Simulation summary

[DFT-r2SCAN] CoVWN4 (P3m1): cell volume (7 atoms) = 62.37 Å³, volume per atom = 8.910 Å³
[OFR2] Sc2Zn2Sn (C2/m): cell volume = 187.1 Å³, number of atoms in the cell = 10
[DFT-r2SCAN] c-zirconium oxide: cell volume = 131.8 Å³, number of atoms in the cell = 12
[rev-vdW-DF2] FeNbS4 (P2/m): cell volume = 104.8 Å³, number of atoms in the cell = 6, volume per atom = 17.47 Å³
[DFT-PBEsol] Mo6Ni7 (R-3m): cell volume (hexagonal axes, Z = 3) = 485.6 Å³, volume per atom = 12.45 Å³
[DFT-PBEsol] LiCrBr4 (I-4): cell volume = 347.0 Å³, number of formula units Z = 2
[DFT-r2SCAN] Na2SrTa2O7 (I4/mmm): cell volume (24 atoms) = 319.4 Å³
[DFT-r2SCAN] BaSrAuSi3 (Fmmm): cell volume (48 atoms) = 1200 Å³, volume per atom = 24.99 Å³
[vdW-DF3-opt1] Nb4Cr (R-3m): cell volume (hexagonal axes, Z = 3) = 245.4 Å³
[PET-OMat-S (machine-learned potential)] RuCu2Al6 (P-3m1): cell volume = 147.7 Å³, number of formula units Z = 1
[DFT-HSE06] ordered ZrTe0.75Se0.25 (C2): cell volume (16 atoms) = 365.4 Å³
[optB88-vdW] InAlPAs (Pmm2): cell volume = 101.0 Å³, number of formula units Z = 1, volume per atom = 25.24 Å³